First-principles data

Q: What does GGA-PBEsol give for rhombohedral TiAg3LiSeS3 (R3m, #160)?
A: The conventional cell volume (hexagonal axes) is 609.2 Å³ and the number of formula units Z is 3.

Q: What does r²SCAN+U give for tetragonal FeCuTl2F6 (I4/mmm, #139)?
A: The volume of the unit cell (20 atoms) is 298.2 Å³.

Task: estimate the r²SCAN result for monoclinic CoSbTe (P2/m, #10).
Answer: unit cell volume 125.8 Å³ and number of formula units Z 2

Task: estimate the rVV10 result for tetragonal SnHgSe2 (P4/mmm, #123).
Answer: volume of the unit cell 107.1 Å³ and number of atoms in the cell 4

Q: What does r²SCAN+rVV10 give for tetragonal Au2K4O (I4/mmm, #139)?
A: The volume of the conventional unit cell is 431.8 Å³ and the number of atoms in the cell is 14.

Q: What does PBE+U give for tetragonal Co2MgRb3F9 (P4/mmm, #123)?
A: The unit cell volume (Z = 1) is 216.0 Å³ and the volume per atom is 14.40 Å³.

Task: estimate the GGA-PBEsol result for orthorhombic Cd2ZnO3 (Cmc21, #36).
Answer: conventional cell volume (24 atoms) 347.1 Å³

Task: estimate the GGA-PBE result for tetragonal ordered InSb0.5As0.5 (I-42m, #121).
Answer: cell volume V 1053 Å³ and number of atoms in the cell 32

Q: What does HSE06 give for tetragonal Au4Zr (I4/m, #87)?
A: The unit-cell volume is 179.6 Å³ and the number of formula units Z is 2.

Task: estimate the r²SCAN-L result for HfRhIn5 (P4/mmm).
Answer: volume of the conventional unit cell (7 atoms) 152.9 Å³

Task: estimate the GGA-PBE result for Ti2Ta (I4/mmm).
Answer: unit-cell volume (Z = 2) 105.4 Å³

Q: What does r²SCAN give for Zr8V3CrIr4 (Pm-3m)?
A: The volume of the unit cell is 286.4 Å³, the number of formula units Z is 1 and the volume per atom is 17.90 Å³.

Q: What does LAK give for SrSn2Bi (P4/mmm)?
A: The unit cell volume (Z = 1) is 127.9 Å³ and the volume per atom is 31.99 Å³.

Task: estimate the GGA-PBEsol result for monoclinic Al5CuCo4 (C2/m, #12).
Answer: volume of the unit cell (Z = 2) 231.6 Å³ and volume per atom 11.58 Å³

Q: What does HSE06 give for HfGeO4 (I-4m2)?
A: The unit cell volume is 146.7 Å³, the number of formula units Z is 2 and the volume per atom is 12.22 Å³.

Q: What does r²SCAN+rVV10 give for triclinic Hg3TeBr6 (P1, #1)?
A: The unit cell volume (Z = 2) is 673.2 Å³.

Task: estimate the N12-SX result for rhombohedral Sn2ScLiO6 (R3, #146).
Answer: cell volume (hexagonal axes, Z = 3) 344.7 Å³

Task: estimate the r²SCAN result for trigonal Re3NaO9 (P-3m1, #164).
Answer: volume of the unit cell 161.5 Å³, number of atoms in the cell 13 and volume per atom 12.42 Å³

Task: estimate the GGA-PBEsol result for Cu3AgGa4O8 (R-3m).
Answer: cell volume V (hexagonal axes) 535.2 Å³, number of atoms in the cell 48 and volume per atom 11.15 Å³

Q: What does LDA give for tetragonal NiPd2Ta (P4/mmm, #123)?
A: The conventional cell volume (Z = 1) is 55.12 Å³.

Task: estimate the LDA result for B2 CoAl (Pm-3m).
Answer: unit cell volume 21.92 Å³ and number of formula units Z 1

Task: estimate the r²SCAN result for MnP-type RhGe.
Answer: unit cell volume 120.8 Å³ and number of atoms in the cell 8

Task: estimate the r²SCAN result for MgPtSi (Pnma).
Answer: unit cell volume (Z = 4) 191.6 Å³

Q: What does rVV10 give for monoclinic ordered InTe0.5Se0.5 (Cm, #8)?
A: The volume of the conventional unit cell is 816.7 Å³ and the number of atoms in the cell is 24.

Task: estimate the revPBE result for orthorhombic HgCs2Se2 (Pbam, #55).
Answer: cell volume (10 atoms) 482.2 Å³

Q: What does TM give for monoclinic Al2AuAg3La2Mg2 (C2, #5)?
A: The unit cell volume (Z = 2) is 439.5 Å³.

Task: estimate the GGA-PBEsol result for tetragonal B3P2Sb (P-4m2, #115).
Answer: cell volume V (12 atoms) 161.6 Å³

Q: What does HSE06 give for rhombohedral Al6TeO12 (R-3, #148)?
A: The volume of the conventional unit cell (hexagonal axes) is 503.9 Å³ and the number of formula units Z is 3.

Task: estimate the GGA-PBEsol result for body-centered tetragonal In.
Answer: cell volume V 51.02 Å³ and number of atoms in the cell 2

Task: estimate the r²SCAN result for Ruddlesden–Popper Zr2Ba3O7.
Answer: volume of the unit cell 386.2 Å³ and number of formula units Z 2

Q: What does GGA-PBE give for tetragonal SiNbTa2O8 (P-4m2, #115)?
A: The cell volume V (12 atoms) is 127.6 Å³.

Task: estimate the SevenNet-0 (machine-learned potential) result for Bi2O2Se (I4/mmm).
Answer: unit-cell volume 190.8 Å³ and number of atoms in the cell 10